Calculated properties

AsCl6Rb (R-3m, #166) by r²SCAN+rVV10 => D_calc 2.92 g/cc, E_coh 2.57 eV atom⁻¹
Ni2MnCl6 (Pnnm) by r²SCAN+U+rVV10 => net spin moment 0.00 μ_B/atom
FrLaO2 (P4/nmm, #129) by HSE => net spin moment 0.00 μ_B/atom
IrAuRuAl (Pmmm), at 9 GPa by rSCAN => computed bandgap energy 0.00 eV
CoNi (P63/mmc, #194) by r²SCAN => D_calc 9.23 g/cc, E_coh 4.67 eV atom⁻¹, electronic DOS g(E_F) 1.01 per eV per atom
BBrSe (Cc, #9) by r²SCAN+D4 => volume per atom 26.0 Å³/atom
CuNaO (I4/mmm, #139) by r²SCAN => ε_∞ 4.40
ZnSiN2 (R3m), (11-20) surface, 9.2 Å film by GGA-PBEsol => computed bandgap energy 1.18 eV
CMoNNb (P3m1, #156) by r²SCAN => mean density of states in a window of roughly ±0.2 eV centred on E_F 0.292 states/eV per atom, average Fermi velocity 3.446 10⁵ m/s, Voigt–Reuss–Hill shear modulus 198.2 GPa, polycrystalline Young's modulus (Hill) 495.2 GPa, elastic modulus C11 506.1 GPa, elastic modulus C12 231.2 GPa
InGaNSb (R3m) by GGA-PBEsol => wavenumber of the lowest-lying optical phonon at the Brillouin zone centre (negative if imaginary) 57.36 1/cm
GaIn2N3 (P-3m1, #164) by GGA-PBEsol => wavenumber of the lowest-lying optical phonon at the Brillouin zone centre (negative if imaginary) 105.4 1/cm
MnO4Rb2 (C2/m, #12) by r²SCAN+U => formation energy from the elements -1.66 eV atom⁻¹
ScPt2Al (P63/mmc) by r²SCAN => D_calc 11.31 g/cc, E_compound − E_competing phases 15 meV/atom, E_coh 5.99 eV atom⁻¹, electronic DOS g(E_F) 0.64 per eV per atom
Ba3Ho4O9 (R3) by HISS (remark: 4f levels left out) => computed HISS band gap 5.78 eV, computed E_g^dir − E_g (HISS) 0.00 eV
NaO7P2Y (P21, #4) by r²SCAN, static, by perturbation theory => static powder SHG coefficient 0.28 pm/V, zero-frequency NLO coefficient d for co-polarized fields, maximized over direction 0.45 pm/V
OsPtSc2 (Fm-3m, #225) by r²SCAN => bulk resistivity at room temperature 4.8 μΩ-cm
ClNbO2 (Pnma, #62) by r²SCAN+rVV10 => net spin moment 0.00 μ_B/atom
CsCuTe3Zr (Cmcm, #63) by HSE => computed smallest direct gap 0.27 eV
KNaSb2S4 (P21) by r²SCAN+rVV10 => formation energy from the elements -0.81 eV atom⁻¹
K2PdSb2 (Cmcm) by HSE => computed smallest direct gap 1.44 eV
Hg in 1000 nm of Ga20In16N36, doped to 3e16 cm⁻³ by VASP (PBE+U) => open-circuit photovoltage 1.41 V
ordered AlTe0.5Se0.5 (R3m, #160), sheet, 4 ML by PBE+D3(BJ) => cleaving energy 0.31 J/m^2
LiPdIrF6 (P-31c) by r²SCAN => net spin moment 0.00 μ_B/atom
double perovskite Ca2CrMoO6 by r²SCAN => D_calc 4.80 g/cc, E_coh 5.79 eV atom⁻¹, electronic DOS g(E_F) 0.27 per eV per atom